crystal; space group; theory; isochoric heat capacity (50 K) [J/(mol K)]; isochoric heat capacity (100 K) [J/(mol K)]; isochoric heat capacity (200 K) [J/(mol K)]; isochoric heat capacity (298 K) [J/(mol K)]; isochoric heat capacity (600 K) [J/(mol K)]; isochoric heat capacity (1000 K) [J/(mol K)]; measured
europic chloride (EuCl3); P21/m, no. 11; r2SCAN+rVV10; 31.6; 67.6; 89.6; 94.8; 98.4; 99.2; EuCl3 (P63/m): heat capacity = 96.7 J/(mol K)
Mn2ZrGe4O12; P4/nbm; r2SCAN+U; 46; 141; 272; 346; 431; 458; -
ordered CuIn0.5Al0.5S2; I-42m, no. 121; r²SCAN; 25.6; 50.8; 78.8; 88.8; 96.8; 98.8; -
ordered Hf0.5Zr0.5O2; P21/c, no. 14; r²SCAN; 8.7; 23.4; 45.9; 57.9; 69.6; 72.9; -
cubic zirconium oxide sulfide (ZrOS); -; r²SCAN; 7.5; 26.4; 51.0; 61.5; 71.1; 73.5; -
NP-LaPtSn; -; r²SCAN; 40.8; 62.1; 71.4; 73.2; 74.4; 74.7; -
lithium copper antimonide (Li2CuSb); F-43m, no. 216; r²SCAN; 26.8; 54.4; 80.8; 90.0; 97.2; 98.8; -
niobium vanadium phosphide (NbVP); Pnma, no. 62; r²SCAN; 8.7; 30.6; 55.5; 64.8; 72.0; 73.8; -
TaSbF10; P-1, no. 2; r2SCAN+rVV10; 65; 133; 204; 240; 280; 292; -
MnPt3O8; R-3m; r2SCAN+rVV10; 26; 65; 150; 209; 271; 289; -
intermetallic LaZn2; Imma, no. 74; r²SCAN; 36.3; 60.3; 70.8; 72.9; 74.4; 74.7; -
Mn5O9F; P1, no. 1; r2SCAN+U+rVV10; 22; 70; 188; 262; 340; 362; -